Simulation summary

| crystal | space group | method | result |
|---|---|---|---|
| cubic NbNpRb₂O₆ | Fm3̄m | r²SCAN | energy above the ground-state hull 54 meV atom⁻¹; cohesive energy Ec 5.74 eV/atom; calculated density 6.81 g cm⁻³; E_form (SOC) -2.826 eV/atom |
| rhombohedral NpAc₃K₄S₈ | R3̄m | r2SCAN+rVV10 | energy above the ground-state hull 8 meV atom⁻¹; cohesive energy Ec 4.92 eV/atom; calculated density 4.64 g cm⁻³; E_form (SOC) -2.103 eV/atom |
| SrCa3S4 | P4/mmm | r²SCAN | energy above the ground-state hull 21 meV atom⁻¹; cohesive energy Ec 4.92 eV/atom; calculated density 2.87 g cm⁻³ |
| rhombohedral Mg₇SCl₁₂ | R3̄ | r²SCAN | energy above the ground-state hull 30 meV atom⁻¹; cohesive energy Ec 3.61 eV/atom; calculated density 2.37 g cm⁻³ |
| orthorhombic Ba₅Te₄Se | Immm | r2SCAN+rVV10 | energy above the ground-state hull 12 meV atom⁻¹; cohesive energy Ec 4.54 eV/atom; calculated density 5.08 g cm⁻³; E_form (SOC) -2.153 eV/atom |
| monoclinic AuHgRbS₂ | P2/c | r2SCAN+rVV10 | energy above the ground-state hull 20 meV atom⁻¹; cohesive energy Ec 2.91 eV/atom; calculated density 6.66 g cm⁻³; E_form (SOC) -0.595 eV/atom |
| monoclinic NpS₂O₈ | C2/m | r2SCAN+U | energy above the ground-state hull 0.0 meV atom⁻¹; calculated density 5.49 g cm⁻³ |
| triclinic Fe₂AgI₂Br₆ | P1̄ | r2SCAN+U+rVV10 | energy above the ground-state hull 110 meV atom⁻¹; calculated density 4.15 g cm⁻³; E_form (SOC) -0.441 eV/atom |
| orthorhombic Fe₂Rb₃Se₄ | Pnma | r2SCAN+rVV10 | energy above the ground-state hull 0.0 meV atom⁻¹; cohesive energy Ec 3.59 eV/atom; calculated density 4.23 g cm⁻³ |
| ZnFeNpO6 | P-31c | r2SCAN+U | energy above the ground-state hull 128 meV atom⁻¹; calculated density 7.30 g cm⁻³; E_form (SOC) -2.140 eV/atom |
| TlBa2SbO6 | Fm-3m | r²SCAN | energy above the ground-state hull 5 meV atom⁻¹; cohesive energy Ec 4.68 eV/atom; calculated density 7.75 g cm⁻³; E_form (SOC) -2.093 eV/atom |
| cubic SnMgF₆ | Fm3̄m | r²SCAN | energy above the ground-state hull 12 meV atom⁻¹; cohesive energy Ec 4.44 eV/atom; calculated density 3.49 g cm⁻³; E_form (SOC) -3.156 eV/atom |